| compound | symmetry | functional | result |
|---|---|---|---|
| TiRhIrAl | P4mm | MACE-MPA-0 (machine-learned potential) | unit cell volume (Z = 1) 57.18 Å³ |
| geversite (PtSb2) | - | r²SCAN | unit-cell volume 275.1 Å³; number of atoms in the cell 12 |
| SrMgLa2 | Fm-3m | BLYP | cell volume V (Z = 4) 607.3 Å³ |
| wurtzite SnC | P63mc | optB88-vdW | conventional cell volume (4 atoms) 67.15 Å³; volume per atom 16.79 Å³ |